{"formula": "Pd3Cu5Ni", "sg": "Imm2", "xc": "SevenNet-0 (machine-learned potential)", "remark": "without LO-TO splitting", "highest optical phonon frequency at Γ [cm^-1]": 208}
{"formula": "YLa4N5", "sg": "I4", "xc": "DFT-r2SCAN", "B0 [GPa]": 124}
{"formula": "2H-SnS2", "sg": "P-3m1", "case": "Sn monovacancy (V_Sn), at the chemical potential limit most favorable to the defect", "xc": "r²SCAN+rVV10 with HSE06 band edges", "charge-state -3 formation energy (EF at the VB maximum) [eV]": 9.35, "charge-state -4 formation energy (EF at the VB maximum) [eV]": 11.74}
{"formula": "SbF3", "sg": "Ama2", "xc": "DFT-PBE", "theoretical lowest direct bandgap [eV]": 4.75}
{"formula": "Pt4Ni4V3", "sg": "Immm", "xc": "r²SCAN + SOC", "μ₀M_spin [T]": 0.13}
{"formula": "MoLu2O6", "sg": "I-42m", "case": "substitutional Sc on the Lu site (Sc_Lu), site fraction 1/8", "xc": "DFT-HSE06", "theoretical largest energy gap near the Fermi level [eV]": 5.003, "theoretical energy gap between occupied and unoccupied states [eV]": 5.003}
{"formula": "PbCa2", "sg": "Pnma", "xc": "DFT-r2SCAN", "G [GPa]": 18, "elastic modulus (E) [GPa]": 46}
{"formula": "Al4InCuS8", "sg": "R3m", "case": "temp. 300 K", "xc": "DFT-r2SCAN", "lattice thermal conductivity along the a axis within a single 100 nm grain [W m⁻¹ K⁻¹]": 2.5, "intragrain lattice thermal conductivity along b for a grain size of 100 nm [W m⁻¹ K⁻¹]": 2.5, "lattice thermal conductivity κL of an individual 100 nm crystallite along the c axis [W m⁻¹ K⁻¹]": 2.9}